Calculated properties

Formula  Symmetry  Theory  Unit cell volume (12 atoms) [Å³]  Volume per atom [Å³]
Cu2HgS3  Imm2  r²SCAN  237.0  19.75